Simulation summary

Q: What does r2SCAN+rVV10 give for Cs2Rb2CdSb2 (space group R-3m)?
A: The Sb 5s orbital occupancy per atom is 1.8, the occupied Sb 5s band center relative to the valence band maximum is -7.79 eV, the Sb 5p orbital occupancy per atom is 4.6 and the occupied Sb 5p band center relative to the valence band maximum is -0.74 eV.

Task: estimate the r²SCAN result for Au2Y3Ge4 (space group C2/m).
Answer: Y 4d orbital occupancy per atom 2.1, DOS-weighted average of E − EF over occupied Y 4d states -2.74 eV, Au 5d orbital occupancy per atom 9.5, DOS-weighted average of E − EF over occupied Au 5d states -5.71 eV, Ge 4s orbital occupancy per atom 1.4 and DOS-weighted average of E − EF over occupied Ge 4s states -9.30 eV

Q: What does r²SCAN give for InNi5Se8 (space group F-43m)?
A: The Ni 3d orbital occupancy per atom is 8.6, the DOS-weighted average of E − EF over occupied Ni 3d states is -2.56 eV, the In 5s orbital occupancy per atom is 1.0, the DOS-weighted average of E − EF over occupied In 5s states is -7.07 eV, the In 5p orbital occupancy per atom is 1.7 and the Se 4p orbital occupancy per atom is 4.6.

Q: What does r²SCAN give for Zn2Au3Ba2 (space group Cmcm)?
A: The Ba 5p orbital occupancy per atom is 6.0, the DOS-weighted average of E − EF over occupied Ba 5p states is -13.97 eV, the Au 5d orbital occupancy per atom is 9.8, the DOS-weighted average of E − EF over occupied Au 5d states is -4.70 eV, the Zn 3d orbital occupancy per atom is 10 and the DOS-weighted average of E − EF over occupied Zn 3d states is -7.48 eV.

Q: What does r²SCAN give for Mo2NdSbO9 (space group C2/c)?
A: The Sb 5p orbital occupancy per atom is 1.5, the occupied Sb 5p band center relative to the valence band maximum is -3.11 eV, the O 2p orbital occupancy per atom is 4.8 and the occupied O 2p band center relative to the valence band maximum is -2.55 eV.

Q: What does r²SCAN give for AgKRb2F6 (space group I4/m)?
A: The F 2p orbital occupancy per atom is 5.7 and the occupied F 2p band center relative to the valence band maximum is -2.13 eV.

Q: What does r²SCAN give for ThPtAl (space group P-62m)?
A: The Th 6d orbital occupancy per atom is 2.8, the DOS-weighted average of E − EF over occupied Th 6d states is -2.97 eV, the Th 5f orbital occupancy per atom is 0.6, the DOS-weighted average of E − EF over occupied Th 5f states is -2.21 eV, the Pt 5d orbital occupancy per atom is 8.8 and the DOS-weighted average of E − EF over occupied Pt 5d states is -4.18 eV.

Q: What does r²SCAN give for Pd3AgSe6 (space group P2_1/m)?
A: The Ag 4d orbital occupancy per atom is 9.8, the DOS-weighted average of E − EF over occupied Ag 4d states is -3.65 eV, the Pd 4d orbital occupancy per atom is 8.8, the DOS-weighted average of E − EF over occupied Pd 4d states is -3.37 eV, the Se 4p orbital occupancy per atom is 4.3 and the DOS-weighted average of E − EF over occupied Se 4p states is -3.35 eV.